Calculated properties

| Compound | Symmetry | System | Theory | Remark | Surface energy σ [J/m2] |
|---|---|---|---|---|---|
| Ti₄C₃N(110) slab | Pm-3m | top layer half a plane of Ti₂C₂, then Ti₂CN | r2SCAN | - | 2.58 |
| Al₅Ir₄Ti(110) slab | P4/mmm | 4.2 Å thick film | PBEsol | - | 2.27 |
| CuLi₂O₂(100) slab | C2/m | top layer Li, then O | r2SCAN | - | 0.86 |
| ZrNiIr | Imma | (112) surface, no spin | r2SCAN | - | 2.24 |
| (C2H6)(CH4)(HCl)2(PBrF2) | P-1 | (21-1) surface | r2SCAN+rVV10 | perhaps lowered by a distortion | 0.08 |
| Bi₇CoAl₈B₁₆O₄₈(010) slab | C2 | - | r2SCAN | may be polar | 0.93 |
| Ni3AuSb8 | R-3 | (0001) surface, 7.3 Å film | PET-OMat-S (machine-learned potential) | - | 0.89 |
| ZrCuGa | Pnma | (010) surface, 4.1 Å film | HSE06 | doubtful: it includes the strain energy of another functional's geometry | 1.69 |